Calculated properties

compound & symmetry & method & nearest neighbours (Ag–Ag) [Å] & nearest neighbours (Pd–Ag) [Å] & nearest neighbours (La–Pd) [Å] & nearest neighbours (La–Ag) [Å] \\
\hline
orthorhombic La$_{3}$Pd$_{2}$Ag$_{9}$ & Immm & r2SCAN & 2.73 & 2.85 & 3.01 & 3.16 \\